| formula | symmetry | case | method | result |
|---|---|---|---|---|
| PbCO₂Cl | C2/m, monoclinic | B substitutional on C, sublattice concentration 1/8 | HSE06 | substitution energy -0.46 eV |
| non-crystalline La₀.₅₁Al₀.₃₇Si₀.₁₂O₁.₅₆ | - | - | a learned potential | density 4.793 g/cm³; number density 67.688 atoms/nm³; mean coordination of the cations 5.597 |
| Ca₂Rh₄Sn₃Sb | P4̄m2, tetragonal | - | r²SCAN | states at the Fermi level 0.46 per eV per atom |
| Ba₄Pt₃Zn | Pmm2, orthorhombic | - | r²SCAN | reflectance (450 nm) 44 %; reflectance (550 nm) 43 %; reflectance (633 nm) 43 %; reflectance (650 nm) 43 % |
| ScZrCu₄Ga₂ (112̄0) surface | P6̄m2, hexagonal | slab thickness = 8.3 Å | r²SCAN | calculated band gap 0.00 eV |
| YZrRu₂ | P4/mmm, tetragonal | - | r²SCAN | elastic constant (C11) 295 GPa; elastic constant (C12) 84.4 GPa; elastic constant (C13) 85.1 GPa; elastic constant (C33) 275 GPa; elastic constant (C44) 54.3 GPa; elastic constant (C66) 54.3 GPa |
| ZnBe₂Se₃ | Cc, monoclinic | Se-on-Zn antisite | r2SCAN with HSE06 band edges | transition level above valence band (+2/+1) 0.23 eV; transition level below conduction band (+2/+1) 3.30 eV; transition level above valence band (+1/0) 0.84 eV; transition level below conduction band (+1/0) 2.69 eV; transition level above valence band (0/-1) 2.05 eV; transition level below conduction band (0/-1) 1.48 eV |
| C₁₂H₁₉O₄P | P2₁, monoclinic | - | HSE06 | calculated least direct gap 5.54 eV; calculated band gap with spin-orbit coupling 5.52 eV |
| Pd4Pt5Cu2 | C2/m | - | r²SCAN | field gradient Vzz (Cu) 0.82 ×10²¹ V/m²; field gradient's asymmetry (Cu) 0.18; quadrupole coupling size (Cu) 4.34 MHz; highest NQR line (Cu) 2.18 MHz |
| P63/mmc Nb2AlC(0001) on Fddd TiSi2(001), fit 3 | - | - | r2SCAN+rVV10 | work of separation 4.56 J/m²; shortest distance across 2.51 Å; contact potential 1.13 eV |
| Ca2NbWO6 | P21/c | at 600 K | r2SCAN+U | lattice thermal conductivity 2.8 W/(m K); isotopically pure lattice thermal conductivity 2.8 W/(m K); lattice thermal conductivity in 100 nm grains 2.4 W/(m K); lattice thermal diffusivity 0.89 mm²/s; isochoric heat capacity 3.17 MJ/(m³ K); heat capacity weighted anharmonic linewidth percent of frequency 5.1 |
| CrNiIr | P2₁/m, monoclinic | - | r²SCAN | shear modulus 114 GPa; Young's modulus 291 GPa; Poisson ratio 0.28; density 13.5 g/cm³; hydrostatic bulk modulus 217 GPa; universal anisotropy index 0.30 |